DFT results

Within r2SCAN+rVV10, Ta2Se3 (P21/m) is found to have a computed E_gap of 0.00 eV.

CsAu(SO4)2 (P21/c) was studied in HSE06 hybrid DFT, where its computed E_gap equals 3.42 eV.